compound	space group	system	method	remark	result
Ba6AsS2I3	C2/m	-	r2SCAN+rVV10	-	hull distance 0.0 meV atom⁻¹; atomization energy per atom 4.20 eV per atom; DOS(EF) 0.41 per eV per atom; unrenormalized Sommerfeld coefficient γ0 11.5 mJ/(mol K²); D_calc 4.90 g/cm3; E_form (SOC) -1.954 eV per atom
Cr7VC4O4	Cm	-	PBEsol+DMFT	-	coefficient of the T-linear term in the electronic heat capacity 88.64 mJ/(mol K²)
SrNi2B2N	I4/mmm	-	DFT (r2SCAN)	-	hull distance 100 meV atom⁻¹; atomization energy per atom 5.33 eV per atom; DOS(EF) 0.53 per eV per atom; unrenormalized Sommerfeld coefficient γ0 7.50 mJ/(mol K²); D_calc 5.94 g/cm3
AgPt4Sr	F-43m	-	DFT (r2SCAN)	-	hull distance 20 meV atom⁻¹; atomization energy per atom 5.11 eV per atom; DOS(EF) 0.48 per eV per atom; unrenormalized Sommerfeld coefficient γ0 6.78 mJ/(mol K²); D_calc 14.6 g/cm3; E_form (SOC) -0.516 eV per atom
SnGa14Zn	P4/mmm	-	DFT (r2SCAN)	-	hull distance 164 meV atom⁻¹; atomization energy per atom 2.62 eV per atom; DOS(EF) 0.36 per eV per atom; unrenormalized Sommerfeld coefficient γ0 13.6 mJ/(mol K²); D_calc 6.55 g/cm3; E_form (SOC) 0.165 eV per atom
a-Al0.73Si0.16Zr0.11O1.64	-	-	r2SCAN+rVV10	a learned potential made the glass	vibrational entropy (300 K) 1.67 k_B per atom; ZPVE 90.8 meV atom⁻¹
ZnSc2La	Immm	-	DFT (r2SCAN)	-	hull distance 92 meV atom⁻¹; atomization energy per atom 3.49 eV per atom; DOS(EF) 1.01 per eV per atom; unrenormalized Sommerfeld coefficient γ0 9.56 mJ/(mol K²); D_calc 4.83 g/cm3
delta′-dititanium nitride (Ti2N)	-	uniaxially strained by -1.2% along [001]	PBEsol+DMFT	-	coefficient of the T-linear term in the electronic heat capacity 4.134 mJ/(mol K²)